[r2SCAN+rVV10] monoclinic Y6Te2Se (C2/m): DOS at EF with SOC = 0.55 per eV per atom
[r2SCAN] orthorhombic Sc2Sn3 (Fdd2): DOS at EF with SOC = 0.51 per eV per atom
[r2SCAN] hexagonal Hf3Ti7Ga3Sb3 (P-62m): DOS at EF with SOC = 0.52 per eV per atom
[r2SCAN] tetragonal WMnIr6 (P4/mmm): DOS at EF with SOC = 0.61 per eV per atom, cohesive energy Ec including the spin-orbit interaction = 6.48 eV/atom
[r2SCAN+rVV10] orthorhombic Y4Bi3P (Cmmm): DOS at EF with SOC = 0.15 per eV per atom
[r2SCAN] cubic TiVWCr (F-43m): DOS at EF with SOC = 0.89 per eV per atom, cohesive energy Ec including the spin-orbit interaction = 5.03 eV/atom
[r2SCAN+rVV10] rhombohedral NpPo (R-3m): DOS at EF with SOC = 0.86 per eV per atom
[r2SCAN] hexagonal AcRh3Sn2 (P6/mmm): DOS at EF with SOC = 0.32 per eV per atom
[r2SCAN] tetragonal Y2HfIr4Ga3 (P-4m2): DOS at EF with SOC = 0.46 per eV per atom
[r2SCAN] orthorhombic NbFeIr (Imma): DOS at EF with SOC = 0.85 per eV per atom, cohesive energy Ec including the spin-orbit interaction = 6.12 eV/atom
[r2SCAN] tetragonal BaPdAuGe2 (P4/nmm): DOS at EF with SOC = 0.50 per eV per atom
[r2SCAN] rhombohedral CaAu4ZnGa2 (R-3m): DOS at EF with SOC = 0.29 per eV per atom
[r2SCAN+rVV10] monoclinic Y6Te3SeS2 (C2/m): DOS at EF with SOC = 0.30 per eV per atom
[r2SCAN] orthorhombic Au3Zn5 (Cmmm): DOS at EF with SOC = 0.24 per eV per atom
[r2SCAN] monoclinic La3RhSn3 (C2/m): DOS at EF with SOC = 0.60 per eV per atom
[r2SCAN] monoclinic Sc6GeTe5 (C2/m): DOS at EF with SOC = 0.64 per eV per atom
[r2SCAN+rVV10] Li3Cr2UTe6 (C2/m): DOS at EF with SOC = 0.12 per eV per atom
[r2SCAN+rVV10] tetragonal Ba4GaSb4 (P42/nmc): DOS at EF with SOC = 0.50 per eV per atom
[r2SCAN] monoclinic NiAuZn6 (C2/m): DOS at EF with SOC = 0.25 per eV per atom
[r2SCAN] TaNb12Sb3 (Pmmm): DOS at EF with SOC = 0.54 per eV per atom
[r2SCAN] rhombohedral K6InSn2 (R-3m): DOS at EF with SOC = 0.36 per eV per atom
[r2SCAN] Sc6Bi2As (P-62m): DOS at EF with SOC = 0.56 per eV per atom
[r2SCAN] Zr8Ir (I4/mmm): DOS at EF with SOC = 1.38 per eV per atom, cohesive energy Ec including the spin-orbit interaction = 5.81 eV/atom
[r2SCAN] orthorhombic TaNb2Au (Cmmm): DOS at EF with SOC = 0.66 per eV per atom